[r2SCAN+rVV10] indium antimonide-I: volume of the unit cell = 277.4 Å³, number of formula units Z = 4
[r2SCAN] MAX-phase Mo2GaC: unit cell volume (Z = 2) = 105.8 Å³, volume per atom = 13.23 Å³
[rev-vdW-DF2] Ge2SnTe4 [C2/m]: unit cell volume (14 atoms) = 440.2 Å³
[r2SCAN] Pd6InBi2 [P-62m]: unit-cell volume (9 atoms) = 162.7 Å³, volume per atom = 18.08 Å³